Task: estimate the DFT (r2SCAN) result for TaMo2B2 [P4/mbm].
Answer: unit cell volume 117.7 Å³ and number of formula units Z 2

Q: What does PET-OMat-S (machine-learned potential) give for GaAl₄AsSb₄ [#160]?
A: The unit cell volume (hexagonal axes) is 870.0 Å³ and the number of formula units Z is 3.

Task: estimate the SevenNet-0 (machine-learned potential) result for Co₉Al₂Ga [#71].
Answer: unit cell volume 272.0 Å³, number of atoms in the cell 24 and volume per atom 11.33 Å³

Task: estimate the SevenNet-0 (machine-learned potential) result for Li₂ClBr [#166].
Answer: unit cell volume (hexagonal axes) 226.0 Å³ and number of formula units Z 3

Q: What does DFT (r2SCAN) give for Sr₃Pd₃Al₈ [#71]?
A: The unit cell volume (28 atoms) is 600.0 Å³.

Task: estimate the DFT (r2SCAN) result for In₄Se₃ [#166].
Answer: unit cell volume (hexagonal axes, 21 atoms) 551.7 Å³ and volume per atom 26.27 Å³

Task: estimate the DFT (r2SCAN) result for rhombohedral BaTiO₃.
Answer: unit cell volume (hexagonal axes) 194.9 Å³ and number of formula units Z 3

Task: estimate the DFT (r2SCAN) result for V₉S [#63].
Answer: unit cell volume 533.6 Å³, number of formula units Z 4 and volume per atom 13.34 Å³